DFT results

| compound | symmetry | system | functional | remark | result |
|---|---|---|---|---|---|
| TiSb2O6F2 | P-3 | - | r2SCAN | - | one-third of the trace of the high-frequency dielectric tensor 3.422; polarization-averaged long-wavelength refractive index 1.850; double refraction (n_e − n_o) -0.287 |
| CrCu2KCl8 | P-1 | - | r2SCAN+U+rVV10 | - | convex hull distance ΔE_hull 36 meV per atom; ρ 2.89 g/cm³ |
| Al3CuSi2O9 | Cm | - | r2SCAN+U+rVV10 | - | interlayer sliding barrier 2.02 meV/Å²; energy barrier for interlayer sliding at the more resistant gap if two exist 2.02 meV/Å² |
| Zn2PbMg2Te5 | I-4m2 | in the Mg2CdZn2Te5 lattice | r2SCAN | doubtful | m_e* 0.37 m_e |